| Compound | Space group | Case | Theory | Remark | Result |
|---|---|---|---|---|---|
| PTeO5 | Pnma | - | r2SCAN meta-GGA | - | formation energy -1.6 eV/atom |
| Li4ScZn12Al12 | I-43m | - | r2SCAN meta-GGA | - | shear elastic modulus 48 GPa; Young modulus 119 GPa |
| FeTa2Te6 | C2/m | - | r²SCAN+rVV10 | - | maximum on-site magnetic moment 2.77 μ_B; μ_0M 0.00 T; unsigned degree of spin polarisation at E_F 0.00 %; min(E_non-FM) − E_FM -56 meV per magnetic atom |
| defect chalcopyrite cadmium gallium telluride | I-4 | CB electrons | r²SCAN + SOC | - | absolute Seebeck coefficient S(T = 300 K) at doping level N = 1e+18 cm⁻³ -458 μV K⁻¹; absolute Seebeck coefficient S(T = 300 K) at doping level N = 1e+19 cm⁻³ -270 μV K⁻¹; absolute Seebeck coefficient S(T = 300 K) at doping level N = 1e+20 cm⁻³ -120 μV K⁻¹; absolute Seebeck coefficient S(T = 300 K) at doping level N = 1e+21 cm⁻³ -47 μV K⁻¹ |
| Cs2NaAsO4 | P21/m | - | r2SCAN meta-GGA | - | high-frequency dielectric constant ε_∞ 2.75; ionic dielectric constant 5.19; refraction index 1.66; birefringence magnitude 0.014; below-gap reflectance 0.061; α_e 13.6 Å³ per formula unit |
| Mg2SnSiN4 | I-42m | holes | HSE06 + SOC | - | absolute Seebeck coefficient S(T = 300 K) at doping level N = 1e+18 cm⁻³ 632 μV K⁻¹; absolute Seebeck coefficient S(T = 300 K) at doping level N = 1e+19 cm⁻³ 434 μV K⁻¹; absolute Seebeck coefficient S(T = 300 K) at doping level N = 1e+20 cm⁻³ 236 μV K⁻¹; absolute Seebeck coefficient S(T = 300 K) at doping level N = 1e+21 cm⁻³ 58 μV K⁻¹ |
| Hg2TaV2S6 | P-1 | - | r²SCAN+rVV10 | - | absolute local spin moment on V including SOC 1.45 μ_B; net spin magnetisation including spin-orbit coupling 3.40 μB per formula unit |
| La2Rh3IrSb4 | P-4m2 | - | r2SCAN meta-GGA | metallic, and in good metals electrons carry most of the heat | B/G 3.28; speed of longitudinal sound waves 4.27 km s⁻¹; speed of sound (transverse waves) 1.99 km s⁻¹; average sound speed v_avg 2.24 km s⁻¹; Debye temperature 239 K; minimum lattice thermal conductivity κ_min 0.59 W/mK |
| Zr3Al2O | P4132 | - | r2SCAN meta-GGA | - | principal EFG component V_zz at the Zr site -7.50 ×10²¹ V/m²; η of the EFG at Zr 0.70; abs(C_Q) for Zr 31.9 MHz; highest ν_NQR(Zr) 8.86 MHz; principal EFG component V_zz at the Al site -1.69 ×10²¹ V/m²; η of the EFG at Al 0.00 |
| Mg3Sc3Pd2Au | - | (10-10) film, about 12 Å thick (on the ordered crystal's own axes), with Cd for the outermost Mg | vdW-DF-cx | - | theoretical energy band gap 0.0 eV |
| Sr2Au3Ga6 | P-62m | - | r2SCAN meta-GGA | - | hyperbolic bandwidth 0.00 eV; mean interband ε″ (800–2500 nm) 48 |
| MgAu2Zn | Immm | - | HSE06 hybrid DFT | - | V/N 17 Å³ per atom |
| MnPd12Ag3 | P4/mmm | - | r²SCAN + SOC | - | MAE/V -0.073 MJ/m³; magnetic anisotropy energy (MAE) -0.11 meV per magnetic atom; spin magnetization 0.30 T |
| NbCoNi6 | C2/m | - | r2SCAN meta-GGA | - | principal EFG component V_zz at the Nb site -1.58 ×10²¹ V/m²; η of the EFG at Nb 0.13; abs(C_Q) for Nb 12.2 MHz; highest ν_NQR(Nb) 2.03 MHz; principal EFG component V_zz at the Co site 4.61 ×10²¹ V/m²; η of the EFG at Co 0.24 |
| Tl2Pb3Br8 | C2/m | - | HSE06 hybrid DFT | - | theoretical direct band gap 3.49 eV; theoretical band gap including spin-orbit coupling 2.98 eV; theoretical direct band gap with SOC 3.00 eV |
| Pt2VMo2Se10 | P-3m1 | - | r²SCAN+rVV10 | doubtful: it includes the strain energy of another functional's geometry | formation energy -0.5 eV/atom |
| La2Ag3In4Al | P-4m2 | - | r2SCAN meta-GGA | - | ω_p 4.36 eV; rms Fermi velocity ⟨v_F²⟩^(1/2) 6.57 ×10⁵ m/s; ρ_0 × λ 18.4 ×10⁻¹⁶ Ω m²; plasma frequency along the direction where it is lowest 3.29 eV; largest principal plasma frequency 4.80 eV; resistivity–mean free path product along the best axis 15.3 ×10⁻¹⁶ Ω m² |
| Ca3Y3MgSe8 | R-3m | - | r²SCAN+rVV10 | - | V/N 26 Å³ per atom |
| PbDyAgCl6 | P-31c | - | r²SCAN+rVV10 | - | Dy–Cl nearest-neighbor distance 2.64 Å; Ag–Cl nearest-neighbor distance 2.73 Å; Pb–Cl nearest-neighbor distance 2.88 Å |
| Sr2Cu4GeAs3 | P-4m2 | - | r2SCAN meta-GGA | - | ε_2^inter(0.5 eV) 80; ε_2^inter(0.75 eV) 32; ε_2^inter(1 eV) 23; ε_2^inter(1.25 eV) 14; ε_2^inter(1.5 eV) 7.1; ε_2^inter(2 eV) 4.9 |
| CrNi6Cu | P4/mmm | - | r2SCAN meta-GGA | - | ε_2^inter(3 eV) 14; ε_2^inter(5 eV) 4.7 |
| Au2Sn3Pb | Pn-3m | - | DFT-LDA | - | lowest zone-centre optic mode frequency (negative when imaginary) 36.73 cm-1 |
| Y2CuAl3 | Cm | - | r2SCAN meta-GGA | - | Fermi-level DOS projected onto Y 4d orbitals (per eV per Y atom) 0.86; Fermi-level DOS projected onto Cu 3d orbitals (per eV per Cu atom) 0.096; Fermi-level DOS projected onto Al 3p orbitals (per eV per Al atom) 0.27 |
| L21 Co2MnAl(110)/cubic Cu3TaS4(110) junction | - | - | r²SCAN+rVV10 | - | shortest film–substrate distance 2.08 Å; interfacial dipole energy -0.97 eV |
| CaPb2O2Br2 | C2/m | - | r²SCAN+rVV10 | - | theoretical direct band gap 2.86 eV; theoretical band gap including spin-orbit coupling 2.65 eV |
| Sr3Ga3SbSi2O14 | P321 | temperature: 600 K | r2SCAN meta-GGA | - | median mean free path of heat-carrying phonons 3.2 nm; median v_g (heat carriers) 2.5 km s⁻¹; median lifetime of the phonons responsible for heat conduction 1.2 ps |
| Ba3CoMn2O9 | C2/m | - | r²SCAN+U | - | electron effective mass along [100] 8.1 m0; electron effective mass along b 8.3 m0 |
| WOF4 (tungsten(VI) oxytetrafluoride) | I4 | fluorine-site vacancy (V_F) | r²SCAN+rVV10 with HSE06 band edges | - | unpaired-spin count for q = +1 0.00; unpaired-spin count for q = 0 1 |
| CuPtPSe2 | Cmc21 | - | HSE06 hybrid DFT | - | theoretical direct band gap 0.85 eV; theoretical band gap including spin-orbit coupling 0.14 eV; theoretical direct band gap with SOC 0.88 eV |
| AlPd2Ga | Cmcm | - | AM05 | - | theoretical energy band gap 0.0 eV |
| MgRuIrSb | F-43m | - | r2SCAN meta-GGA | - | ε_2^inter(0.5 eV) 29; ε_2^inter(0.75 eV) 63; ε_2^inter(1 eV) 34; ε_2^inter(1.25 eV) 28; ε_2^inter(1.5 eV) 22; ε_2^inter(2 eV) 18 |
| AgSb(PO4)2 | P-3 | - | r2SCAN meta-GGA | has imaginary modes | high-frequency dielectric constant ε_∞ 3.11; refraction index 1.76; birefringence magnitude 0.035; below-gap reflectance 0.076; α_e 14.9 Å³ per formula unit; highest polar LO phonon frequency 1264 cm-1 |